| Formula | Space group | Functional | Result |
|---|---|---|---|
| Mo4NbAl | P-3m1, No. 164 | OFR2 | volume of the conventional unit cell 94.01 Å³; number of atoms in the cell 6 |
| CsK2Nb3O9 | P3m1 | PET-OMat-S (machine-learned potential) | cell volume V (Z = 1) 216.2 Å³ |
| Pb7S3Se4 | R3m, No. 160 | r²SCAN | cell volume V (hexagonal axes, Z = 3) 1186 Å³; volume per atom 28.23 Å³ |
| AlTiCu2 | Fm-3m, No. 225 | r²SCAN | cell volume V 213.9 Å³; number of atoms in the cell 16 |